Compound & Symmetry & System & Functional & Remark & Result \\
\hline
SnCs3PSe7 & No. 2 & - & r2SCAN+rVV10 & - & nearest neighbours (P–Se) 2.16 Å; nearest neighbours (Se–Se) 2.34 Å; nearest neighbours (Sn–Se) 2.45 Å; nearest neighbours (Cs–Se) 3.59 Å \\
La6SbAs3P2 & No. 12 & - & r2SCAN+rVV10 & - & field gradient Vzz (Sb) -0.66 ×10²¹ V/m²; field gradient's asymmetry (Sb) 0.75; quadrupole coupling size (Sb) 8.73 MHz; highest NQR line (Sb) 2.41 MHz; field gradient Vzz (P) -0.15 ×10²¹ V/m²; field gradient's asymmetry (P) 0.28 \\
tetragonal BaTe2(101) deposited on orthorhombic MoO3(100) & - & - & r2SCAN+rVV10 & - & work of separation 0.70 J/m²; shortest distance across 2.54 Å; interface dipole -2.54 eV \\
melt-quenched amorphous YHfON (21.8 at.% Y, 17.9 at.% Hf, 44 at.% O and 16.3 at.% N) & - & - & r2SCAN+rVV10 & a learned potential made the glass & Cahill-Pohl minimum thermal conductivity at 300 K 0.88 W/(m K); Cahill-Pohl minimum thermal conductivity at high temperature 0.98 W/(m K); longitudinal speed of sound 5.03 km/s; transverse speed of sound 2.60 km/s \\
Mo3Zn2O8 & No. 186 & - & r2SCAN+U & - & hole mass (in the ab plane) 20 m_e; hole mass (along c) 6.3 m_e \\
Al9Pd3Y & No. 155 & - & r2SCAN meta-GGA & - & volume 17.5 Å³/atom \\
Ni2CoFe6Y3 & No. 166 & - & r2SCAN meta-GGA & - & field gradient Vzz (Ni) -0.85 ×10²¹ V/m²; field gradient's asymmetry (Ni) 0.00; quadrupole coupling size (Ni) 3.33 MHz; highest NQR line (Ni) 1.66 MHz \\
AuBe5-type Ni5U & - & +2% (001) biaxial strain & GAM & without LO-TO splitting & top optical phonon 367 cm-1 \\
orthorhombic HfTe5(010) deposited on triclinic Bi4O7(100), fit 2 & - & - & r2SCAN+rVV10 & this method failed a lab check: work of separation & work of separation 0.247 J/m² \\
C16H12Mn3N2O16 & P-1 & - & r2SCAN+rVV10 & - & electron mass (along a) 1.6 m_e; electron mass (at 18° from c) 29 m_e \\
NpMnRbBr6 & No. 163 & - & r2SCAN+U+rVV10 & - & net moment 0.00 μB/atom \\
AlTi2ZrB & No. 123 & - & MS-B86bl & - & volume 17.0 Å³/atom \\
YVFe4 & F-43m & - & r2SCAN meta-GGA & - & interband ε2 (3 eV) 13; interband ε2 (5 eV) 6.7 \\
Sr3Ni2Rh7 & R-3m & - & r2SCAN meta-GGA & - & plasma frequency 3.42 eV; rms Fermi velocity 3.15 ×10⁵ m/s; resistivity times mean free path 15.3 ×10⁻¹⁶ Ω m²; lowest plasma frequency 1.55 eV; highest plasma frequency 4.04 eV; resistivity times mean free path along best axis 11.4 ×10⁻¹⁶ Ω m² \\
ordered ZnSe0.8S0.2 & No. 156 & - & r2SCAN + SOC & - & undoped Seebeck coefficient with scattering by density of states (900 K) -1006 μV/K \\
Hg3SbAsS3 & P21/c & - & r2SCAN+rVV10 & - & mean Bader basin volume (Hg) 25.8 Å³; mean Bader basin volume (Sb) 22.9 Å³; mean Bader basin volume (As) 24.4 Å³; mean Bader basin volume (S) 25.5 Å³ \\
Ga2Nb4C & No. 227 & - & r2SCAN meta-GGA & - & field gradient Vzz (Ga) 2.82 ×10²¹ V/m²; field gradient's asymmetry (Ga) 0.00; quadrupole coupling size (Ga) 11.7 MHz; highest NQR line (Ga) 5.83 MHz; field gradient Vzz (C) -0.42 ×10²¹ V/m²; field gradient's asymmetry (C) 0.00 \\
Cs2SbO3F & No. 107 & - & PBEsol+D3 & - & theoretical smallest direct gap 0.838 eV \\
V4ZrS8 & No. 194 & - & r2SCAN meta-GGA & - & elastic constant (C11) 144 GPa; elastic constant (C12) 15.7 GPa; elastic constant (C13) 37.2 GPa; elastic constant (C33) 143 GPa; elastic constant (C44) 47.3 GPa \\
Ag3PtLa4 & No. 25 & - & r2SCAN meta-GGA & - & states at the Fermi level per eV per atom of its element (La 5d) 1.22; states at the Fermi level per eV per atom of its element (La 4f) 0.12; states at the Fermi level per eV per atom of its element (Pt 5d) 0.12; states at the Fermi level per eV per atom of its element (Ag 4d) 0.048 \\
Sn3HfS3Se5 & No. 156 & under uniaxial strain of +1% in the [11-20] direction & rVV10 & - & lowest optical phonon at the zone centre (negative if imaginary) 14.55 cm⁻¹ \\
V2Si4O11 & No. 2 & temp. 600 K & r2SCAN+U & - & frequency below which heat is carried in 100 nm grains (50%) 72 cm-1; frequency below which heat is carried in 100 nm grains (90%) 481 cm-1 \\
TiMnCuS4 & No. 74 & - & r2SCAN meta-GGA & - & states at the Fermi level per eV per atom of its element (Cu 3d) 0.13; states at the Fermi level per eV per atom of its element (Mn 3d) 0.35; states at the Fermi level per eV per atom of its element (Ti 3d) 0.52; states at the Fermi level per eV per atom of its element (S 3p) 0.19 \\
ceria (cerium(IV) oxide) & - & - & r2SCAN meta-GGA & - & lattice thermal conductivity in its best direction at 300 K by the Boltzmann equation in r2SCAN 13.94 W/(m K) \\